Task: estimate the r2SCAN+rVV10 result for cubic YPdGa₃ (No. 221).
Answer: volume of the conventional unit cell 266.1 Å³, number of atoms in the cell 15 and volume per atom 17.74 Å³

Task: estimate the DFT-PBEsol result for tetragonal ZnZrO₂Se (No. 123).
Answer: volume of the unit cell (Z = 1) 89.07 Å³

Q: What does CHGNet 0.3.0 (machine-learned potential) give for hexagonal CoV (No. 194)?
A: The volume of the unit cell (Z = 6) is 144.2 Å³ and the volume per atom is 12.02 Å³.

Task: estimate the r2SCAN+rVV10 result for K2Rh2USe6 (C2/m).
Answer: volume of the unit cell (22 atoms) 566.9 Å³ and volume per atom 25.77 Å³

Task: estimate the DFT-PBEsol result for monoclinic ordered Si₀.₂₅Ge₀.₇₅ (No. 8).
Answer: unit cell volume (16 atoms) 370.1 Å³

Q: What does DFT-PBE give for rock-salt CsCl (No. 225)?
A: The volume of the unit cell is 354.4 Å³ and the number of formula units Z is 4.

Task: estimate the PET-MAD-S 1.6+D3(BJ) (machine-learned potential) result for tetragonal BaLaO₂Cl (No. 99).
Answer: cell volume V 125.5 Å³ and number of formula units Z 1

Task: estimate the DFT-r2SCAN result for BaPd2Bi2 (P4/mmm).
Answer: volume of the unit cell 139.0 Å³, number of atoms in the cell 5 and volume per atom 27.80 Å³

Task: estimate the DFT-PBEsol result for hexagonal Mg₄ZnNi₃O₈ (No. 187) (remark: doubtful).
Answer: cell volume (16 atoms) 170.4 Å³ and volume per atom 10.65 Å³

Q: What does SCAN give for tetragonal WAl₂ (No. 139)?
A: The conventional cell volume is 89.76 Å³ and the number of atoms in the cell is 6.

Task: estimate the PET-OMat-S (machine-learned potential) result for tetragonal BaCaMg₄Au₆ (No. 139).
Answer: cell volume V 511.7 Å³ and number of atoms in the cell 24

Q: What does DFT-PBE give for orthorhombic BaSrTi₂O₆ (No. 38)?
A: The volume of the conventional unit cell is 258.7 Å³ and the number of atoms in the cell is 20.